Within r2SCAN, Ge<sub>2</sub>O<sub>3</sub>Te (space group Ima2, orthorhombic) is found to have a conventional cell volume of 536.2 Å³ and a number of atoms in the cell of 24. AgCuPd<sub>2</sub> (space group P4/mmm, tetragonal) was studied in r2SCAN, where its conventional cell volume equals 58.52 Å³, its number of formula units Z equals 1 and its volume per atom equals 14.63 Å³. Ni<sub>4</sub>PtPd<sub>2</sub>Cr (space group P4/mmm, tetragonal) was studied in r2SCAN (remark: not the ground state; doubtful), where its conventional cell volume (Z = 1) equals 101.9 Å³ and its volume per atom equals 12.74 Å³. Within r²SCAN+U+rVV10, TiRb<sub>2</sub>Cl<sub>4</sub> (space group I4/mmm, tetragonal) is found to have a conventional cell volume (14 atoms) of 409.1 Å³. NbWMo2 (space group P4/mmm) was studied in r2SCAN, where its conventional cell volume (Z = 1) equals 64.95 Å³. Within r²SCAN+rVV10, YTlS<sub>2</sub> (space group R-3m, rhombohedral) is found to have a conventional cell volume (hexagonal axes) of 309.1 Å³ and a number of formula units Z of 3. FeCo<sub>2</sub>Si (space group Fm-3m, cubic) was studied in r2SCAN, where its conventional cell volume equals 175.5 Å³, its number of formula units Z equals 4 and its volume per atom equals 10.97 Å³. In3Al2Sb5 (space group Imm2) was studied in SevenNet-0 (machine-learned potential), where its conventional cell volume (20 atoms) equals 678.7 Å³.